CoFeCrO4 (P4122) / r2SCAN+U / elastic constant (C11): 299 GPa / elastic constant (C12): 115 GPa / elastic constant (C13): 156 GPa / elastic constant (C33): 256 GPa / elastic constant (C44): 92.5 GPa / elastic constant (C66): 51.0 GPa
SrSn$_3$Se$_4$ (Cmmm) / r2SCAN+rVV10 / elastic constant (C44): 15.2 GPa / elastic constant (C55): 60.3 GPa / elastic constant (C66): 15.3 GPa
Ni$_3$Cu$_4$Zn (C2/m) / DFT-r2SCAN / elastic constant (C11): 320 GPa / elastic constant (C12): 115 GPa / elastic constant (C13): 103 GPa / elastic constant (C22): 287 GPa / elastic constant (C23): 130 GPa / elastic constant (C33): 306 GPa
LiYb$_2$Cl$_5$ (C2/c) / DFT-r2SCAN / elastic constant (C11): 54.5 GPa / elastic constant (C12): 29.2 GPa / elastic constant (C13): 31.7 GPa / elastic constant (C22): 57.9 GPa / elastic constant (C23): 29.7 GPa / elastic constant (C33): 69.4 GPa
C$_9$H$_9$ClN$_2$O$_2$ (P$\bar{1}$) / r2SCAN+rVV10 / elastic constant (C11): 18.9 GPa / elastic constant (C12): 5.4 GPa / elastic constant (C13): 10.1 GPa / elastic constant (C22): 36.5 GPa / elastic constant (C23): 8.9 GPa / elastic constant (C33): 39.5 GPa
TbB12 (Fm-3m) / DFT-r2SCAN / elastic constant (C11): 448 GPa / elastic constant (C12): 113 GPa / elastic constant (C44): 251 GPa
YCu$_2$O$_4$ (C2/c) / DFT-r2SCAN / elastic constant (C46): -6.7 GPa
Ca2Pd3AuGa4 (P-4m2) / DFT-r2SCAN / elastic constant (C11): 110 GPa / elastic constant (C12): 66.3 GPa / elastic constant (C13): 94.4 GPa / elastic constant (C33): 112 GPa / elastic constant (C44): 25.2 GPa / elastic constant (C66): 12.6 GPa
Rb$_4$K$_2$Fe$_2$O$_5$ (C2/m) / r2SCAN+U / elastic constant (C44): 11.4 GPa / elastic constant (C55): 22.9 GPa / elastic constant (C66): 13.7 GPa / elastic constant (C15): 10.6 GPa / elastic constant (C25): -1.7 GPa / elastic constant (C35): 7.3 GPa
SrMg$_2$O$_3$ (Immm) / DFT-r2SCAN / elastic constant (C44): 113 GPa / elastic constant (C55): 38.5 GPa / elastic constant (C66): 99.3 GPa
Sr$_4$YTe$_5$ (I4/m) / r2SCAN+rVV10 / elastic constant (C11): 93.8 GPa / elastic constant (C12): 21.5 GPa / elastic constant (C13): 10.3 GPa / elastic constant (C33): 105 GPa / elastic constant (C44): 16.6 GPa / elastic constant (C66): 28.0 GPa
BaSrCoO$_4$ (P2$_1$/m) / r2SCAN+U / elastic constant (C44): 21.3 GPa / elastic constant (C55): 37.3 GPa / elastic constant (C66): 2.2 GPa / elastic constant (C15): -27.4 GPa / elastic constant (C25): -2.7 GPa / elastic constant (C35): -4.3 GPa
MnGeTeO$_6$ (P312) / r2SCAN+U / elastic constant (C11): 318 GPa / elastic constant (C12): 144 GPa / elastic constant (C13): 69.4 GPa / elastic constant (C33): 161 GPa / elastic constant (C44): 46.5 GPa / elastic constant (C15): -1.7 GPa
La$_3$SbN (P6$_3$/mmc) / r2SCAN+rVV10 / elastic constant (C11): 105 GPa / elastic constant (C12): 55.5 GPa / elastic constant (C13): 30.9 GPa / elastic constant (C33): 115 GPa / elastic constant (C44): 30.3 GPa
MnPd$_9$Sb$_2$ (P4/mmm) / DFT-r2SCAN / elastic constant (C11): 227 GPa / elastic constant (C12): 129 GPa / elastic constant (C13): 133 GPa / elastic constant (C33): 213 GPa / elastic constant (C44): 70.4 GPa / elastic constant (C66): 67.5 GPa
Na$_2$UTeO$_7$ (Ama2) / DFT-r2SCAN / elastic constant (C11): 190 GPa / elastic constant (C12): 69.2 GPa / elastic constant (C13): 45.3 GPa / elastic constant (C22): 169 GPa / elastic constant (C23): 61.2 GPa / elastic constant (C33): 98.8 GPa
WMoRh2 (Pmm2) / DFT-r2SCAN / elastic constant (C44): 118 GPa / elastic constant (C55): 120 GPa / elastic constant (C66): 142 GPa
Ta$_6$WFe (I4/mmm) / DFT-r2SCAN / elastic constant (C11): 319 GPa / elastic constant (C12): 159 GPa / elastic constant (C13): 163 GPa / elastic constant (C33): 283 GPa / elastic constant (C44): 89.5 GPa / elastic constant (C66): 75.9 GPa
BaSc2O4 (Fd-3m) / DFT-r2SCAN / elastic constant (C11): 152 GPa / elastic constant (C12): 120 GPa / elastic constant (C44): 52.8 GPa
Ca2Pt2Ga3Ge (Cm) / DFT-r2SCAN / elastic constant (C44): 71.0 GPa / elastic constant (C55): 44.1 GPa / elastic constant (C66): 35.1 GPa / elastic constant (C15): 0.6 GPa / elastic constant (C25): 1.9 GPa / elastic constant (C35): 2.2 GPa
TlH2PO3 (Pna21) / DFT-r2SCAN / elastic constant (C44): 9.7 GPa / elastic constant (C55): 9.0 GPa / elastic constant (C66): 7.6 GPa
MgBeTe2 (Pmn21) / r2SCAN+rVV10 and r2SCAN / elastic constant (C11): 79.1 GPa / elastic constant (C12): 21.6 GPa / elastic constant (C13): 32.1 GPa / elastic constant (C22): 89.3 GPa / elastic constant (C23): 42.8 GPa / elastic constant (C33): 68.3 GPa
Fe5Co3 (I4/mmm) / DFT-r2SCAN / elastic constant (C11): 392 GPa / elastic constant (C12): 87.5 GPa / elastic constant (C13): 147 GPa / elastic constant (C33): 314 GPa / elastic constant (C44): 148 GPa / elastic constant (C66): 88.8 GPa
MgZnTe$_2$ (Cm) / r2SCAN+rVV10 / elastic constant (C11): 71.9 GPa / elastic constant (C12): 27.9 GPa / elastic constant (C13): 34.1 GPa / elastic constant (C22): 68.7 GPa / elastic constant (C23): 33.4 GPa / elastic constant (C33): 67.4 GPa